Calculated properties

Formula & Space group & System & Theory & Energy of formation [eV per atom] \\
\hline
Cr$_{0.75}$Ti$_{0.25}$N & Fm$\bar{3}$m & random-alloy phase & DFT (r2SCAN) & -1.1 \\
Al4NP2As & P3m1 & - & DFT (r2SCAN) & -0.7 \\
La$_{2}$YScO$_{6}$ & P$\bar{6}$m2 & - & MACE-MPA-0 (machine-learned potential) & -3.4 \\
Ca5Mg2In & Pbam & - & DFT (r2SCAN) & -0.2 \\
Sr$_{2}$FeGe$_{2}$O$_{7}$ & P2$_{1}$2$_{1}$2 & - & r²SCAN+U & -2.4 \\
SrAg$_{2}$SnS$_{4}$ & I222 & - & hybrid DFT (HSE06) & -0.8 \\
Ca$_{2}$Pt$_{5}$Si$_{2}$ & P4/mmm & - & DFT (r2SCAN) & -1.0 \\
Ba$_{3}$Mg$_{4}$Ge$_{4}$ & Immm & - & r²SCANh & -0.6 \\
WCrRuPt & Pmmm & - & DFT (r2SCAN) & -0.1 \\
BaSr$_{3}$N$_{2}$FBr & P2/m & - & SevenNet-0+D3(BJ) (machine-learned potential) & -1.7 \\
CaRuNiGa$_{2}$ & I$\bar{4}$m2 & - & DFT (r2SCAN) & -0.4 \\
LaZn$_{2}$P$_{2}$ & I4/mmm & - & DFT (LDA) & -0.7 \\